Simulation summary

According to r²SCAN+rVV10, C12H17KO (P21) has an O NQCC (absolute value) of 8.00 MHz and an O NQR frequency ν_NQR (highest line) of 2.15 MHz.

At the r2SCAN level, CrMn3Co4 (I4/mmm) shows a Co NQCC (absolute value) of 16.9 MHz and a Co NQR frequency ν_NQR (highest line) of 3.42 MHz.

According to r2SCAN, orthorhombic Ni5Ga2Al (Cmmm, No. 65) has an Al NQCC (absolute value) of 7.27 MHz and an Al NQR frequency ν_NQR (highest line) of 2.07 MHz.

According to r2SCAN, orthorhombic BaCaPt2Ga4 (Amm2, No. 38) has a Ca NQCC (absolute value) of 3.29 MHz and a Ca NQR frequency ν_NQR (highest line) of 0.646 MHz.